Simulation summary

Within r2SCAN+rVV10, MgBe₂P₂ in P-3m1, No. 164 is found to have a unit cell volume (Z = 1) of 71.00 Å³.
SnCSi6 in R3m was studied in PET-OMAD-S (machine-learned potential), where its unit cell volume (hexagonal axes, Z = 3) equals 446.4 Å³.
ordered PbS₀.₈Se₀.₂ in Immm, No. 71 was studied in PET-OMat-S (machine-learned potential), where its unit cell volume (20 atoms) equals 553.4 Å³.
LaPtAuCd₂ in P4/nmm, No. 129 was studied in PBEsol, where its unit cell volume (10 atoms) equals 220.7 Å³.
Within r2SCAN, LaYCu₂In₆ in Amm2, No. 38 is found to have a unit cell volume of 465.2 Å³ and a number of formula units Z of 2.
Tb₅ZrN₆ in P6₃/mmc, No. 194 was studied in r2SCAN, where its unit cell volume equals 344.9 Å³ and its number of formula units Z equals 2.
Within PBEsol, MnFeNi in P3m1, No. 156 is found to have a unit cell volume (3 atoms) of 30.52 Å³.
WCuNi₂ in I-4m2, No. 119 was studied in r2SCAN, where its unit cell volume (Z = 2) equals 95.50 Å³.
Within rigid-ion Morse (force field), MgZnSc4O8 in F-43m is found to have a unit cell volume (56 atoms) of 667.8 Å³.
Within r2SCAN, Y₂Ir₃Ge₅ in Ibam, No. 72 is found to have a unit cell volume (40 atoms) of 717.6 Å³.
Bi₅Sb₃Te₃Se₃ in Cm, No. 8 was studied in LDA, where its unit cell volume equals 851.0 Å³, its number of atoms in the cell equals 28 and its volume per atom equals 30.39 Å³.
C₄H₄N₈ in P2₁/c, No. 14 was studied in PET-MAD-S 1.6+D3(BJ) (machine-learned potential), where its unit cell volume equals 322.4 Å³ and its number of atoms in the cell equals 32.
Within r2SCANh, ThNiSn in F-43m, No. 216 is found to have a unit cell volume (Z = 4) of 280.9 Å³.
Pt₇Ge₃Si in P-6m2, No. 187 was studied in MACE-MPA-0 (machine-learned potential), where its unit cell volume (Z = 1) equals 179.5 Å³.
Within PBE+D3(BJ), Sc₂As₂Te₃ in R-3m, No. 166 is found to have a unit cell volume (hexagonal axes) of 530.4 Å³ and a number of atoms in the cell of 21.
Sc₂GaC in R3m, No. 160 was studied in PBEsol, where its unit cell volume (hexagonal axes, Z = 3) equals 200.2 Å³.